| compound | space group | case | theory | remark | unoccupied surface-state depth (E_c − E_ss) [eV] | tensile surface stress τ averaged over in-plane directions [N/m] |
|---|---|---|---|---|---|---|
| YF3 (yttrium(III) fluoride) | P-3c1 | (10-10) facet, outermost layer F, subsurface YF, F and F | r²SCAN | - | 0.94 | 1.9 |
| AlSiO4H (001) | P21/c | outermost layer O, subsurface SiH | r²SCAN | - | 1.98 | 4.9 |
| Bi2Mg2Ba (0001) | P-3m1 | outermost layer a half-occupied layer of Ba, subsurface Bi | r2SCAN+rVV10 | The ionisation energy lies outside the usual range, so it may be wrong | 0.49 | -0.1 |
| Bi2Si3O9 (10-11) | P63/m | outermost layer SiO, subsurface O | r²SCAN | - | 0.13 | -0.5 |
| C6H6CuN8O4 (10-1) | P21/c | outermost layer OH, subsurface N | r2SCAN+rVV10 | - | 0.22 | 0.1 |
| HfTiO4 (hafnium titanate) | I41/a | (101) facet, outermost layer O, subsurface Hf | r²SCAN | - | 0.27 | 2.5 |
| CdSr2As2 (100) | Cmc21 | outermost layer CdSr2As2, subsurface CdSr2As2 | r2SCAN+rVV10 | - | 0.14 | 0.0 |
| BaCuPO4F (010) | P212121 | outermost layer a half-occupied layer of O, subsurface a half-occupied layer of O, Cu, O, P, F, BaO, BaO, F, P, O, Cu, 2 O, 2 O and Cu | r²SCAN | - | 0.10 | -1.2 |